Computed values

MoTa3W2 (Cmm2) | HISS | volume of the conventional unit cell: 200.2 Å³ | number of formula units Z: 2